{"compound": "CaBi2SnO8", "space_group": "Cmmm", "system": "119Sn Mössbauer spectrum", "method": "r²SCAN", "isomeric shift of Sn referred to CaSnO₃ or SnO₂ [mm/s]": 0.09, "Sn quadrupole splitting [mm/s]": -0.88, "electric field gradient V_zz at Sn [×10²¹ V/m²]": 10.5, "η_Q(Sn)": 0.18}
{"compound": "strontium palladium tin antimonide (SrPd₂SnSb)", "space_group": "No. 129", "system": "119Sn Mössbauer spectroscopy", "method": "r²SCAN", "isomeric shift of Sn referred to CaSnO₃ or SnO₂ [mm/s]": 1.85, "Sn quadrupole splitting [mm/s]": 1.00, "electric field gradient V_zz at Sn [×10²¹ V/m²]": -12.1, "η_Q(Sn)": 0.00}